Computed values

compound & space group & case & method & remark & result \\
\hline
KNa₂Zn₂F₇ & I4/mmm & - & r2SCAN & - & effective mass of holes in the a–b plane 1.5 mₑ \\
MnPtF₆ & R3̄ & - & r2SCAN+U & - & one-dimensional r.m.s. amplitude of vibration of manganese atoms at 298 K 0.101 Å; one-dimensional r.m.s. amplitude of vibration of platinum atoms at 298 K 0.088 Å; one-dimensional r.m.s. amplitude of vibration of fluorine atoms at 298 K 0.127 Å \\
Re2S2TeSe & Imm2 & - & PBEsol & - & K0 88 GPa \\
Hf₆MnGa₂ & P6̄2m & - & r2SCAN & - & modulus of elasticity in shear 58.2 GPa; Young's modulus of elasticity 148 GPa; lateral contraction ratio ν 0.28; crystal density 12 g/cm³; bulk modulus 110 GPa; universal anisotropy index A^U 1.1 \\
CdAu₂F₈ & P4/mcc & at a temperature of 300 K & r2SCAN & - & lattice thermal conductivity κL 1.5 W/(m K); κL (isotopically pure) 1.5 W/(m K); κ_lat (grain size 100 nm) 1.3 W/(m K); thermal diffusivity due to phonons 0.68 mm²/s; CV 2.25 MJ/(m³ K); Cv-weighted anharmonic phonon linewidth as % of frequency 4.4 \\
LaOI & P4/nmm & - & GW (G0W0@r2SCAN) & - & VBM quasiparticle weight Z 0.80 \\
Ni₂Mo₃Se₄ & P1̄ & - & r2SCAN & - & ΔHf -0.42 eV/atom \\
SrZnAs & C2/m & in the unit cell of SrZnP & r2SCAN & - & minimum optical phonon frequency ω_min at the Γ point (imaginary modes negative) 97.13 1/cm \\
PtIn₅(100) surface & I4/mcm & film thickness 3.5 Å & HISS & doubtful: it includes the strain energy of another functional's geometry & E_surf 0.67 J/m2 \\
Y₃Cr₈Al₂₈ & C2/m & - & r2SCAN & - & average Bader charge of Y 1.58 e; average Bader charge of Cr -0.65 e; average Bader charge of Al 0.02 e \\
Ta₃W₂Mo & P2/m & - & PET-OMat-S (machine-learned potential) & - & minimum optical phonon frequency ω_min at the Γ point (imaginary modes negative) 94.06 1/cm \\
Sr₃LaV₂O₈ & Amm2 & - & r2SCAN+U shifted to the HSE06 gap & - & na(589 nm) 1.05; n (E ∥ b, λ = 589 nm) 1.11; refractive index along the c axis at 589 nm 2.18 \\
LiV4O10 & P21 & - & r2SCAN+U & - & ΔHf -2.35 eV/atom \\
CsKCdBr₄ & P2₁/m & - & HSE06 & - & calculated band gap 4.44 eV \\
Cs₃IO₅ & Cmcm & - & r2SCAN & - & K0 29 GPa \\
Nb₆ZnSn & Cmmm & - & r2SCAN & - & Drude plasma energy ħΩ_p 3.77 eV; rms band velocity at the Fermi level 3.89 ×10⁵ m/s; interconnect figure of merit ρλ 15.1 ×10⁻¹⁶ Ω m²; minimum plasma energy ħω_p 3.20 eV; ħω_p (max) 4.49 eV; ρ × λ (best axis) 10.9 ×10⁻¹⁶ Ω m² \\